Simulation summary

wurtzite GaN in P63mc, Cu on Ga's site, in the growth that favours it most
functional: r2SCAN with HSE06 band edges
ΔHf (EF = E_VBM + Eg/2): 3.98 eV

Cu2TiGa in F-43m
functional: r2SCAN
Im ε_inter at ħω = 0.5 eV: 16
Im ε_inter at ħω = 0.75 eV: 20
Im ε_inter at ħω = 1 eV: 22
Im ε_inter at ħω = 1.25 eV: 21
Im ε_inter at ħω = 1.5 eV: 21
Im ε_inter at ħω = 2 eV: 12

YP₇ in #14
functional: r2SCAN
single-crystal elastic constant C44: 42.9 GPa
single-crystal elastic constant C55: 55.0 GPa
single-crystal elastic constant C66: 44.3 GPa
single-crystal elastic constant C15: 8.2 GPa
single-crystal elastic constant C25: -10.0 GPa
single-crystal elastic constant C35: 3.6 GPa

SnIn₂BaO₆ in #148
functional: SevenNet-0 (machine-learned potential)
remark: without LO-TO splitting
maximum zone-center phonon frequency (no LO-TO splitting): 529 1/cm

cubic Laves phase Ru₂Th
functional: r2SCAN
Fermi-level DOS including spin-orbit effects: 1.09 per eV per atom

MnMoNb₂ in #51
functional: r2SCAN
density of states at the Fermi level: 0.58 per eV per atom

In₂Au₃Co in #8
functional: PBEsol
net spin moment: 0.2 Bohr magnetons per atom

C₉H₁₀AsNO₄ in #2
functional: r2SCAN+rVV10
single-crystal elastic constant C44: 12.7 GPa
single-crystal elastic constant C55: 10.4 GPa
single-crystal elastic constant C66: 10.0 GPa
single-crystal elastic constant C14: 4.6 GPa
single-crystal elastic constant C15: -1.6 GPa
single-crystal elastic constant C16: 4.2 GPa

PdLi₂O₂ in #71
functional: r2SCAN + SOC
ratio of a-axis electrical conductivity to relaxation time at 900 K without doping: 0.0019 ×10¹⁸ per Ω m s
undoped conductivity σ along lattice vector b divided by scattering time τ at 900 K: 0.00030 ×10¹⁸ per Ω m s
intrinsic electrical conductivity in the c direction divided by the relaxation time at 900 K: 0.0010 ×10¹⁸ per Ω m s

BiSnSbO6 in P312
functional: r2SCAN
∂Eg/∂p: 12.2 meV/GPa
computed change in band gap per unit volumetric strain: -1.69 eV
computed aV (lowest direct gap): -1.49 eV
K: 138 GPa

GaHg₂RbF₈ in #2
functional: r2SCAN + SOC
SOC-induced valence-band spin splitting: 0.00 meV
k-linear spin-splitting coefficient of the valence band: 0.00 eV Å
conduction-electron spin splitting: 0.00 meV
spin-splitting coefficient αCB: 0.00 eV Å

calcium magnesium pyrophosphate in #2, Oᵢ, optimal growth conditions for forming the defect
functional: r2SCAN with HSE06 band edges
E_form at the VBM (q = +2): 1.60 eV
E_form at the VBM (q = +1): 2.29 eV
E_form at the VBM (q = 0): 3.21 eV
E_form at the VBM (q = -1): 5.92 eV
E_form at the VBM (q = -2): 8.96 eV